formula, space group, method, remark, magnetic moment [μB/formula unit]
Li2SrCaH6, Fm-3m, r2SCAN+rVV10, -, 0.00
SiO2, C2, r2SCAN+rVV10, -, 0.00
NdAgPb, P63mc, PBE, 4f moments left out, 0.00
Be2SnGeP4, P2221, r2SCAN, -, 0.00
RbRh2TaO6, R-3, r2SCAN, -, 0.00
Ba2PbTeO6, R-3, PBEsol, -, 0.00
AlVO4, I-43d, r2SCAN, -, 0.00
KCuFeF6, P4/nmm, r2SCAN+U, -, 0.00